Calculated properties

Within r2SCAN+U+rVV10, C4H8K2N4NiO10 [P2_1/c, #14] is found to have a bulk modulus B_0 of 29 GPa. Within PBEsol, AgMnAlTe3 [Cm, #8] (remark: not the ground state) is found to have a min. optical phonon freq. at Γ (imag. as negative) of 31.25 cm-1. Within r2SCAN with HSE06 band edges, an O-site vacancy (VO) in PdB2O4 [I-42d, #122] (8d: 0.25, 0.25, 0.12) (remark: further charges may be stable) is found to have an E_ZPL (electron capture, initial charge +2) of 2.10 eV, a lattice relaxation energy for electron capture by the +2 charge state of 0.48 eV and a PL peak position for radiative electron capture by the +2 charge state of 1.62 eV. YBiO4 [P2/c, #13] was studied in r2SCAN, where its max. polar LO freq. equals 644 cm-1. SrCaMg2 [P4/mmm] was studied in r2SCAN, where its EFG tensor eigenvalue V_zz for Sr equals -1.18 ×10²¹ V/m², its EFG asymmetry parameter η at the Sr site equals 0.03, its modulus of the strontium nuclear quadrupole coupling e²Qq/h equals 8.73 MHz, its highest-frequency Sr NQR line equals 1.46 MHz, its EFG tensor eigenvalue V_zz for Ca equals 0.57 ×10²¹ V/m² and its EFG asymmetry parameter η at the Ca site equals 0.01. Experimentally, BeI2 (Ibam) has a density of 4.325 g/cm³ (orthorhombic, 298 K). α-beryllium iodide [Ibam, #72] was studied in r2SCAN+rVV10, where its elastic shear modulus equals 6.4 GPa, its elastic modulus equals 16.0 GPa, its Poisson ratio equals 0.24, its mass per unit volume equals 4.28 g/cm^3, its hydrostatic bulk modulus equals 9.8 GPa and its universal anisotropy equals 1.9. Within r2SCAN+rVV10, silver selenate (Ag2SeO4) [Fddd, #70] is found to have a computed E_gap of 0.74 eV. Within HSE06, Ba4Ti3O10 [Fmm2] is found to have a computed E_gap of 3.87 eV. Within r2SCAN+U, FeAsO2Cl [P2_1/m, #11] is found to have a bulk modulus B_0 of 69 GPa. A Sr-site vacancy (VSr) in Sr2Si2Se5 [P2_1/c, #14] (4e site (0.02, 0.16, 0.47)) was studied in r2SCAN+rVV10 with HSE06 band edges (remark: further charges may be stable), where its (2+/+) double donor level above the valence band equals 0.45 eV, its (2+/+) double donor level below the conduction band equals 2.40 eV, its (+/0) donor level above the valence band equals 0.61 eV, its (+/0) donor level below the conduction band equals 2.23 eV, its (0/2-) transition level above the valence band equals 0.70 eV and its (0/2-) transition level below the conduction band equals 2.15 eV. Within r2SCAN+rVV10, the (131) surface of Na2Hf3Te6 [C2/m] is found to have an electron work function of 3.96 eV. Holes in Rb3Er(PO4)2 [P-3m1, #164] was studied in r2SCAN with spin–orbit coupling (remark: The holes are so heavy that they may hop rather than move in bands, which the calculation assumes), where its Seebeck coefficient S at T = 900 K and doping concentration 1e+18 cm⁻³ equals 863 μV K⁻¹, its Seebeck coefficient S at T = 900 K and doping concentration 1e+19 cm⁻³ equals 665 μV K⁻¹, its Seebeck coefficient S at T = 900 K and doping concentration 1e+20 cm⁻³ equals 466 μV K⁻¹ and its Seebeck coefficient S at T = 900 K and doping concentration 1e+21 cm⁻³ equals 267 μV K⁻¹.